DFT results

ZnTaN₂ (P4/mmm); GGA-PBEsol; lowest optical phonon at the zone centre (negative if imaginary) 107.3 cm⁻¹
C₁₆H₁₂F₂N₂O₂ (P1̄); r2SCAN+rVV10; energy above hull 307 meV/atom; cohesive energy 5.18 eV/atom; density 1.51 g/cm³
Sr₃NiN₃ (Cmcm); HSE; net magnetic moment 0.00 μB/atom
Sr₂RhIr₃Ge₄ (P4̄m2); r²SCAN; unscreened plasma energy of free electrons 3.81 eV; least unscreened plasma energy over polarisations 1.83 eV; lowest plasmon 15.30 eV; plasmonic quality −ε1/ε2 at 633 nm 0.38; sunlight absorbed by an opaque piece 40 %; daylight through a 10 nm film 31 %
zinc-blende ZnSe, Zn-site Mo; r2SCAN with HSE06 band edges; unpaired electrons (charge +2) 2; unpaired electrons (charge +1) 3
CoMnTe₆ (R3̄); HSE; calculated band gap 0.00 eV
Sr2Cu2US5 (C2/m); r2SCAN shifted to the HSE06 gap; refractive index at 589 nm (along b) 2.52; refractive index at 589 nm (at 6° from a) 2.52; refractive index at 589 nm (nearly perpendicular to the ab plane) 2.85
In₄AlP₄As (Imm2); GGA-PBEsol; longitudinal speed of sound in a polycrystal 4.955 km/s; transverse speed of sound in a polycrystal 2.699 km/s; elastic Debye temperature 307.2 K
La₅Y₃P₈ (R3̄m); r2SCAN+rVV10 (remark: metallic, and in good metals electrons carry most of the heat); bulk over shear modulus 1.54; longitudinal sound speed 5.59 km/s; transverse sound speed 3.30 km/s; mean sound speed 3.66 km/s; Debye temperature 368 K; minimum lattice thermal conductivity 0.78 W/(m K)
tetragonal CuGaTe₂(110)/chalcopyrite CuAlTe₂(110) heterointerface; r2SCAN+rVV10 with HSE06 band edges (remark: this method missed its lab check); conduction offset (film less substrate) -0.61 eV
Ca2SbF (Pmmn); DD-PBE0; calculated smallest direct gap 1.730 eV
K₂AuH₅ (I4mm); r2SCAN with spin–orbit coupling; valence spin splitting 35 meV; conduction spin splitting 0.00 meV; conduction spin splitting coefficient α 0.13 eV Å
PbBi2SnO6 (R3); GGA-PBEsol; static dielectric constant 41.8
CaVO₃F (Pnma); r²SCAN; density 3.62 g/cm³; energy above competing phases -3 meV/atom; cohesive energy 5.87 eV/atom
CuMgPdO₄ (Imma); r²SCAN; calculated band gap 0.64 eV
Na₂B₁₂H₁₂ (P2₁/c); r²SCAN; mean electron effective mass 0.56 m_e
cubic HfRu(100) on top of wurtzite-stannite Cu₂CdSiSe₄(010); r2SCAN+rVV10; shortest distance across 2.68 Å; interface dipole -0.288 eV
Sc₃Hf₂Co₂Pd₄In₂Sb₃ (I4̄m2), double counting: fixed, bands: pbesol, kelvin: 600; PBEsol+DMFT at 600 K with a fixed double counting; magnetic ions' share of the states at the poorer edge of the gap by DMFT, taken as 0 if there is no gap or a wide band sets it 0.00 %
Sc₃PtGa₃Ge₂ (P6̄2m); r²SCAN; colour CIELAB (L*) 77; colour CIELAB (a*) -1; colour CIELAB (b*) -2; colour CIELAB (C*) 2
Mo3Ru on amorphous HfO2; r²SCAN (remark: a learned potential made the glass); work function of the parted electrode 4.102 eV; unrelaxed work of separation 2.635 J/m²
Cu₂Ga₄As₂Se₃S (C2); r2SCAN+D3(BJ); formation energy -0.54 eV/atom
LaCo₂P₂ (P4/nmm), (1 0 0) surface, 6.0 Å thick layer; r2SCAN+rVV10 (remark: doubtful); density of states within about 0.2 eV of the Fermi level 0.496 states/eV per atom; spin polarisation near the Fermi level -28.85 %; largest spin moment on one atom 1.565 μB
Nb₂IrSe₆ (C2/m); r2SCAN+rVV10; interband ε2 (3 eV) 11; interband ε2 (5 eV) 10
NaYMnBr₆ (P3̄1c); HSE; calculated band gap 4.77 eV